formula, functional, electron barrier from the lower sheet into the upper [eV]
PtSe2/MoSTe bilayer, r2SCAN+rVV10 with HSE06 band edges, -0.665
MgBr2 on BiITe, r2SCAN+rVV10 with HSE06 band edges, 2.44